crystal & symmetry & theory & result \\
\hline
Au3Cu2In3Pd & P-62m & DFT-r2SCAN & number of electrons in occupied 4d states per Pd atom 9.4; palladium 4d band centre (filled states only, Fermi level at zero) -3.54 eV; number of electrons in occupied 3d states per Cu atom 9.8; copper 3d band centre (filled states only, Fermi level at zero) -2.88 eV; number of electrons in occupied 5d states per Au atom 9.7; gold 5d band centre (filled states only, Fermi level at zero) -4.94 eV \\
AlGa2InO6 & Cm & DFT (LDA) & electron effective mass 0.25 m₀ \\
Mg2PtSi & P63/mmc & PBEsol with spin–orbit coupling & plasma frequency 4.3 eV; r.m.s. band velocity at the Fermi level 0.74 ×10⁶ m/s; electron–phonon coupling-weighted log-average phonon energy ħω_log 17 meV; λ-weighted rms phonon frequency √⟨ω²⟩ 23 meV; product λ⟨ω²⟩ of electron-phonon coupling strength and mean-square phonon energy 150 meV²; phonon energy at 50% of the integrated e-ph coupling strength λ 15 meV \\
Ba2IrN6 & Fm-3m & DFT-HSE06 & near-Fermi-level density of states (DOS, window half-width ≈ 0.2 eV) 1.022 states/eV per atom \\
Ca3EuBr8 & R-3m & r2SCAN+rVV10 & mean atoms-in-molecules (AIM) basin volume for Ca 13.9 Å3; mean atoms-in-molecules (AIM) basin volume for Eu 20.5 Å3; mean atoms-in-molecules (AIM) basin volume for Br 41.2 Å3 \\
C8H7N3OS & P2_1/c & r2SCAN+rVV10 & ΔE_hull 241 meV atom⁻¹; cohesive energy E_c 4.99 eV per atom; density 1.63 g/cm3 \\
(10-12) Cr2Fe3Mn3Ti3Zr surface & P3m1 & DFT-r2SCAN & γ_surf 2.40 J/m² \\
wolframite-type FeMoO4 & - & r2SCAN+U & mean atomic volume 10.8 Å³ per atom \\
GeIn2MgN4 & I-42m & HSE06+D3 & net magnetization 0.00 Bohr magnetons per atom \\
Gd2PoS2 & P-3m1 & r2SCAN+rVV10 & E_form -2.04 eV per atom \\
AgK2S4Sb & Pnn2 & r2SCAN+rVV10 & m_h* (∥ b) 0.71 m₀; effective hole mass parallel to a 0.73 m₀; hole effective mass along the c axis 0.91 m₀ \\
Al2CdI8 & C2/m & r2SCAN+rVV10 shifted to the HSE06 gap & refractive index along the b axis at 589 nm 2.08; index of refraction at 19° to the a-axis for a wavelength of 589 nm 2.14; refractive index at 589 nm at 17° to the c axis 2.16 \\